Simulation summary

1. CaZnOS (space group P6$_{3}$mc): DFT (r2SCAN) total spin moment 0.00 μB/formula unit
2. ZnGa$_{2}$SiS$_{6}$ (space group Cc): r²SCAN+rVV10 total spin moment 0.00 μB/formula unit
3. ScZn$_{9}$Sb$_{2}$ (space group P321): r²SCAN+rVV10 total spin moment 0.00 μB/formula unit
4. In3SeS3 (space group R3m): DFT-PBEsol total spin moment 0.00 μB/formula unit
5. MnPtNi$_{2}$ (space group C2/m): AM05 (remark: another spin order may be lower) total spin moment 4.75 μB/formula unit
6. CaZrTeO$_{6}$ (space group P312): DFT (r2SCAN) total spin moment 0.00 μB/formula unit
7. RbSnBr$_{3}$ (space group R3c): r²SCAN+rVV10 total spin moment 0.00 μB/formula unit
8. elpasolite Rb$_{2}$NaYF$_{6}$: hybrid DFT (HSE06) total spin moment 0.00 μB/formula unit